K3PO2S2 (Cmc21) was studied in r2SCAN+rVV10, where its density equals 2.19 g/cm³, its energy above competing phases equals 65 meV/atom and its cohesive energy equals 4.04 eV/atom. TaOsSi (Pnma) was studied in r2SCAN, where its density equals 14.95 g/cm³, its energy above competing phases equals -124 meV/atom, its cohesive energy equals 7.52 eV/atom and its states at Fermi level equals 0.57 per eV per atom. Within r2SCAN, Ba2YNbO6 (Fm-3m) is found to have a density of 6.06 g/cm³, an energy above competing phases of -68 meV/atom and a cohesive energy of 6.56 eV/atom. As measured, it has a density of 6.11 g/cm³. NaBiTe2 (R-3m) was studied in PBEsol, where its density equals 6.306 g/cm³, its mean distance to the nearest neighbour equals 3.153 Å, its lattice constant a equals 4.437 Å, its lattice constant c equals 22.58 Å and its mean distance from the Na site to its 6 nearest neighbours equals 3.232 Å. MoSi2-type Zr2Pd (I4/mmm) was studied in r2SCAN, where its density equals 7.99 g/cm³, its energy above competing phases equals -37 meV/atom, its cohesive energy equals 5.65 eV/atom and its states at Fermi level equals 0.61 per eV per atom. In the lab, Zr2Pd (amorphous) shows a density of 7.85 g/cm³ (melt-spun metallic glass, nominal composition). BaGeO2 (C2/c) was studied in r2SCAN, where its density equals 4.72 g/cm³, its energy above competing phases equals 204 meV/atom and its cohesive energy equals 5.07 eV/atom. CdIBr (P6_3mc) was studied in r2SCAN+rVV10, where its density equals 5.46 g/cm³, its energy above competing phases equals 16 meV/atom and its cohesive energy equals 2.28 eV/atom. Within PBE, Sn2(BO3)Br (P-3c1) is found to have a density of 4.40 g/cm³ and a cohesive energy of 4.93 eV/atom. Within r2SCAN, Cr3O8 (P21/c) is found to have a density of 3.07 g/cm³, an energy above competing phases of 37 meV/atom and a cohesive energy of 4.81 eV/atom. Within PBE, Ti4V2Cu3 (I4/mmm) is found to have a density of 6.15 g/cm³, an energy above competing phases of 44 meV/atom, a cohesive energy of 4.78 eV/atom and a states at Fermi level of 1.19 per eV per atom. EuSO4 (P2_1/c) was studied in r2SCAN, where its density equals 5.18 g/cm³, its energy above competing phases equals -79 meV/atom and its cohesive energy equals 5.11 eV/atom. Experimentally, EuSO4 (BaSO4 type, Pnma) has a density of 5.38 g/cm³ (X-ray diffraction). LuNiGe2Si (Cmmm) was studied in r2SCAN, where its density equals 8.07 g/cm³, its energy above competing phases equals 35 meV/atom, its cohesive energy equals 4.85 eV/atom and its states at Fermi level equals 0.24 per eV per atom. Within r2SCAN, Li2IrF (R-3m) is found to have a density of 8.88 g/cm³ and a states at Fermi level of 0.27 per eV per atom. Within r2SCAN+rVV10, BeCN2 (Pc) is found to have a density of 2.31 g/cm³ and a cohesive energy of 5.92 eV/atom. Within PBE, Ti4NH3 (Pm-3m) is found to have a density of 4.67 g/cm³, an energy above competing phases of 46 meV/atom, a cohesive energy of 4.88 eV/atom and a states at Fermi level of 0.86 per eV per atom. Within PBE, LaNi2B3 (C2/m) is found to have a density of 6.48 g/cm³, an energy above competing phases of 75 meV/atom, a cohesive energy of 5.84 eV/atom and a states at Fermi level of 0.47 per eV per atom.